Computed values

crystal; space group; theory; result
Hf2TiO6; Pbcn; r²SCAN; bulk modulus K 170 GPa
CsRbK2V2O7; C2/m; r²SCAN; "electric field gradient V_zz at V 3.15 ×10²¹ V/m²; EFG asymmetry (V) 0.35; abs(C_Q) for V 3.97 MHz; highest NQR transition frequency for V 0.839 MHz"
TiTa2Fe8Al; P3m1; r²SCAN; "largest local moment 2.44 μB; volume magnetization μ_0M 1.12 T; modulus of the electron spin polarization P(E_F) 19 %; energy gain of the FM state over the most stable alternative spin configuration 23 meV per magnetic atom"
Sr3AlSi3; C2/m; r²SCAN; "Sr 4d partial density of states at the Fermi level per eV per Sr atom 0.31; Al 3p partial density of states at the Fermi level per eV per Al atom 0.14; Si 3p partial density of states at the Fermi level per eV per Si atom 0.12"